DFT results

PtRuCuAl (P42/mmc, no. 131) was studied in optPBE-vdW (remark: another spin order may be lower), where its total magnetic moment equals 0.6 μB/formula unit.
Within DFT (r2SCAN), Cs2BeTiO4 (F-43m) is found to have a total spin moment of 0.00 μB per formula unit.
Within LAK, Y3MoO6 (R-3) (remark: other calculations of this phase find no net moment) is found to have a net magnetic moment per f.u. of 3.0 μ_B.
Sr4NiAu (Pmc21, no. 26) was studied in DFT (PBEsol), where its total magnetic moment equals 0.00 μB/formula unit.
MnFePt6Ni (Fmm2, no. 42) was studied in HSEsol (remark: another spin order may be lower), where its net magnetic moment equals 10.55 μB per formula unit.
KIrS2 (R-3m) was studied in DFT (r2SCAN), where its net moment equals 0.00 μB/formula unit.
Hf9GaGe4 (I4/mcm) was studied in DFT (r2SCAN), where its total magnetic moment per formula unit equals 0.00 μB.
Mg2GeO4 (P4122) was studied in r2SCANh, where its magnetic moment equals 0.00 μB/formula unit.